Simulation summary

FeO₂Rb (space group Fd3̄m)
functional: r2SCAN
density: 3.85 g/cm³
energy above competing phases: 73 meV/atom
cohesive energy: 4.48 eV/atom

BaHgPb₂Pd (space group P4/nmm)
functional: r2SCAN
density: 9.97 g/cm³
cohesive energy: 2.98 eV/atom
states at Fermi level: 0.38 per eV per atom

zinc-blende CdSe (space group F4̄3m), +0.5% isotropic strain within the (001) plane
functional: PBEsol
density: 5.636 g/cm³
mean distance to the nearest neighbour: 2.636 Å
shortest distance from Se to its first shell of neighbours: 2.636 Å
longest distance from Se to its first shell of neighbours: 2.636 Å
strain normal to the (001) plane: -0.733 %
experiment: unstrained CdSe (zinc blende, F-43m): density 5.66 g/cm³

AuNaTe (space group P6₃/mmc)
functional: r2SCAN
density: 7.22 g/cm³
energy above competing phases: 17 meV/atom
cohesive energy: 2.87 eV/atom
states at Fermi level: 0.03 per eV per atom

NaCuVF6 (space group Pc)
functional: r2SCAN
density: 3.57 g/cm³
energy above competing phases: 52 meV/atom
cohesive energy: 4.37 eV/atom

ordered Ba₀.₅Sr₀.₅PaIr₂ (space group P2₁/m)
functional: r2SCAN
density: 12.25 g/cm³
energy above competing phases: 44 meV/atom
cohesive energy: 6.29 eV/atom
states at Fermi level: 0.78 per eV per atom

O₃RbRe (space group Pm3̄m)
functional: PBEsol
density: 8.81 g/cm³
states at Fermi level: 0.32 per eV per atom

P₂PaRu₂ (space group P3̄m1)
functional: r2SCAN
density: 9.61 g/cm³
energy above competing phases: 92 meV/atom
cohesive energy: 6.08 eV/atom
states at Fermi level: 0.89 per eV per atom